DFT results

When the Ge(La) defect in melt-quenched amorphous LaAlO3 (site-averaged) is calculated with HSE06 hybrid DFT (remark: this method failed its lab check; a learned potential made the glass), the Hubbard correlation energy U_eff of the center with charge 0 is -1.31 eV.
When the B(i) defect in melt-quenched amorphous ZrSiO4 (site-averaged) is calculated with HSE06 hybrid DFT (remark: this method failed its lab check; a learned potential made the glass; only 3 of 6 sites gave a value), the Hubbard correlation energy U_eff of the center with charge +2 is -1.06 eV.
We ran HSE06 hybrid DFT on Tl on Al's site in amorphous Al2O3 (mean over sites) (remark: this method failed its lab check; a learned potential made the glass) and found that its Hubbard correlation energy U_eff of the center with charge -1 is -0.83 eV.
We ran HSE06 hybrid DFT on the W(Si) defect in melt-quenched amorphous SiO2 (site-averaged) (remark: this method failed its lab check; a learned potential made the glass; HSE06 spreads holes too much in silica) and found that its Hubbard correlation energy U_eff of the center with charge +1 is 1.96 eV and its Hubbard correlation energy U_eff of the center with charge 0 is 1.99 eV.